Calculated properties

## HgO4W (space group C2/c)
DFT-r2SCAN results
mean vibrational wavenumber of the Hg sublattice: 95 1/cm
mean vibrational wavenumber of the W sublattice: 190 1/cm
mean vibrational wavenumber of the O sublattice: 458 1/cm

## Mg2OSe (space group Pmmn)
DFT-r2SCAN results
mean vibrational wavenumber of the Mg sublattice: 272 1/cm
mean vibrational wavenumber of the O sublattice: 429 1/cm
mean vibrational wavenumber of the Se sublattice: 140 1/cm

## Ir2K3O9Zr (space group P63/mmc)
DFT-r2SCAN results
mean vibrational wavenumber of the K sublattice: 133 1/cm
mean vibrational wavenumber of the Zr sublattice: 191 1/cm
mean vibrational wavenumber of the Ir sublattice: 198 1/cm
mean vibrational wavenumber of the O sublattice: 409 1/cm

## As2Ta (space group C2/m)
DFT-r2SCAN results
mean vibrational wavenumber of the Ta sublattice: 155 1/cm
mean vibrational wavenumber of the As sublattice: 194 1/cm

## Cs3F3Mo2O6 (space group P63/mmc)
DFT-r2SCAN results
mean vibrational wavenumber of the Cs sublattice: 61 1/cm
mean vibrational wavenumber of the Mo sublattice: 280 1/cm
mean vibrational wavenumber of the O sublattice: 427 1/cm
mean vibrational wavenumber of the F sublattice: 290 1/cm

## CaMg4S5 (space group C2/m)
DFT-r2SCAN results
mean vibrational wavenumber of the Ca sublattice: 209 1/cm
mean vibrational wavenumber of the Mg sublattice: 214 1/cm
mean vibrational wavenumber of the S sublattice: 227 1/cm

## rock-salt LaS (space group Fm-3m)
r²SCAN+rVV10 results
mean vibrational wavenumber of the La sublattice: 106 1/cm
mean vibrational wavenumber of the S sublattice: 242 1/cm

## Ca3N7P3 (space group P2/c)
DFT-r2SCAN results
mean vibrational wavenumber of the Ca sublattice: 182 1/cm
mean vibrational wavenumber of the P sublattice: 583 1/cm
mean vibrational wavenumber of the N sublattice: 594 1/cm